DFT-PBEsol predicts that Ti3Cu [Fm-3m] has an elastic constant C12 of 110.2 GPa, an elastic constant C44 of 57.44 GPa, a largest spin moment on one atom of 0.540 μB and a Poisson's ratio (Hill average) of 0.397.